DFT results

Formula  Space group  Case  Method  Remark  Result
orthorhombic Na2LuWO4(PO4)  Ibca, #73  -  DFT-r2SCAN  -  electron density-of-states effective mass 4.9 mₑ; NC (300 K) 2.7e+20 per cm³; energy offset of the second conduction band from the first 0.00 eV; hole effective mass 9.9 mₑ; density-of-states mass md* for holes 11 mₑ; effective density of states in the valence band at 300 K 8.9e+20 per cm³
orthorhombic MnSe (manganese selenide)  Cmcm, #63  on the lattice of TiSe  PBEsol+DMFT  -  largest screened d-shell local moment in the paramagnetic phase 4.190 μB; largest equal-time local magnetic moment of any d shell 4.261 μB
columbite iron(II) niobate  -  -  r2SCAN+U  -  Curie-Weiss temperature θCW 3.2 K
orthorhombic Ti3TcO8 (110)  C222, #21  -  DFT-r2SCAN  -  surface energy per unit area 1.08 J m⁻²
tetragonal BaCuIn3  I4mm, #107  -  DFT-r2SCAN  -  reflectance at 450 nm 55 %; reflectance at 550 nm 52 %; reflectance at 633 nm 58 %; reflectance at 650 nm 59 %
orthorhombic CaRh5Sb2  Immm, #71  -  DFT-r2SCAN  -  elastic shear modulus 46.7 GPa; E 126 GPa; Poisson's ratio (μ) 0.35; density 9.07 g/cm³; bulk modulus B 139 GPa; universal anisotropy factor AU 0.60
cubic Mo(100) on a tetragonal Ba3SiO5(001) substrate  -  -  r2SCAN+rVV10  this method failed a lab check: work of separation  work of interfacial separation 1.41 J m⁻²
orthorhombic La5Sn2Bi2  Cmce, #64  -  r2SCAN+rVV10  -  total spin magnetic moment with spin-orbit coupling 0.92 μB per formula unit
orthorhombic HfGe2(010) on a cubic BN(110) substrate  -  -  r2SCAN+rVV10  -  shortest film–substrate distance 2.18 Å; interface dipole barrier -0.963 eV
orthorhombic Cs2MnVSe4  Fddd, #70  -  r2SCAN+rVV10  -  VB1–VB2 splitting in the spin channel of the VBM 0.00 eV
tetragonal MgPt5P  P4/mmm, #123  -  DFT-r2SCAN  -  elastic shear modulus 81.8 GPa; E 218 GPa; Poisson's ratio (μ) 0.33; density 16.1 g/cm³; bulk modulus B 218 GPa; universal anisotropy factor AU 0.62
monoclinic C6H8Cl2CuN2  C2/m, #12  -  DFT-HSE06  -  max abs(m) in Cu atomic spheres 0.68 μB
hexagonal SrZrZn4  P6/mmm, #191  -  DFT-r2SCAN  -  mean atomic volume 20.8 Å^3/atom
CuAu-ordered Ga2AsP  P-4m2  interstitial As, in the growth that favours it most  r2SCAN with HSE06 band edges  -  formation energy (charge +3, Fermi level at VBM) 3.38 eV; formation energy (charge +2, Fermi level at VBM) 3.54 eV; formation energy (charge +1, Fermi level at VBM) 3.04 eV; formation energy (charge 0, Fermi level at VBM) 3.80 eV; formation energy (charge -1, Fermi level at VBM) 4.76 eV
Ti4PN3  P63/mmc  -  DFT-r2SCAN  -  elastic shear modulus 169 GPa; E 414 GPa; Poisson's ratio (μ) 0.22; density 5.11 g/cm³; bulk modulus B 247 GPa; universal anisotropy factor AU 0.11
Sn(100) coating on YAlO3(001)  -  -  r2SCAN+rVV10  this method failed a lab check: a work of adhesion's change between two substrates  work of separation (WoS) 0.87 J m⁻²; work of adhesion (lesser of the work of separation and twice the metal surface energy) 0.87 J m⁻²